[r2SCAN] PaNiAg₄ in F4̄3m, No. 216 (remark: the magnetic order is undecided): largest atom-resolved magnetic moment = 0.45 μB, net magnetization = 0.05 T, magnitude of the spin polarisation of the Fermi-level density of states = 18 %, FM stabilisation energy against the most favourable competing order = 2 meV per magnetic atom
[r2SCAN] K₃Ti₄(CN₂)₈ in P3̄m1, No. 164 (remark: the magnetic order is undecided): largest atom-resolved magnetic moment = 0.62 μB, net magnetization = 0.09 T, magnitude of the spin polarisation of the Fermi-level density of states = 100 %, FM stabilisation energy against the most favourable competing order = 0.0 meV per magnetic atom